compound	symmetry	system	method	remark	E_f [eV]
PtBi2	P-3m1	neutral Pt vacancy, 27-atom cell, Bi-rich	MACE-MPA-0 (machine-learned potential)	doubtful: it relaxed to a cell whose proportions differ from the given one's by over 8%	0.37
orthorhombic CaFeO3	-	neutral point defect V_{O}, Wyckoff position 8d at (0.21, 0.54, 0.71), in the O-rich limit	r2SCAN+U	-	1.02
MgTe2Zn	P-4m2, no. 115	neutral point defect V_{Zn}, Zn-rich regime	r2SCAN+rVV10	-	3.14
wurtz-stannite AgCd2GaS4	-	neutral point defect V_{S}, 2a position, fractional coordinates 0, 0.82, 0.16, sulfur-rich environment	r2SCAN	-	2.62
AuIn2Ti	P4/mmm, no. 123	neutral point defect V_{Ti}, vs. pure elements, 32 atoms/cell	HSE06	doubtful: it includes the strain energy of another functional's geometry	0.78
Au2GdSi2	P4/nmm, no. 129	neutral point defect Si_{Au} (4-fold site), vs. pure elements, 30 atoms/cell	PET-OMat-S (machine-learned potential)	-	1.17
KNa2ScBr6	R3	neutral Na vacancy (site 2 of 2), 40-atom cell, from the pure elements	PET-OMat-S+D3(BJ) (machine-learned potential)	-	3.15
Ba4PtPdBr2	P2/m	neutral Br interstitial, 32-atom cell, from the pure elements	r2SCAN+SOC	doubtful: it includes the strain energy of another functional's geometry	-2.32